Sc$_{2}$GeTe$_{4}$ (C2/m, monoclinic) by r2SCAN+rVV10 → conventional cell volume (Z = 2) 412.6 Å³, volume per atom 29.47 Å³
SrCa$_{3}$Pt$_{2}$Pd (R3m, rhombohedral) by r2SCAN+SOC → conventional cell volume (hexagonal axes) 522.5 Å³, number of formula units Z 3
Pb$_{3}$Zr$_{3}$In$_{2}$N$_{2}$ (P$\bar{4}$m2, tetragonal) by PET-MAD-S 1.6 (machine-learned potential) → conventional cell volume (10 atoms) 230.4 Å³, volume per atom 23.04 Å³
ordered ZrMoAl$_{0.75}$Ga$_{0.25}$ (Amm2, orthorhombic) by HSE → conventional cell volume 430.1 Å³, number of atoms in the cell 24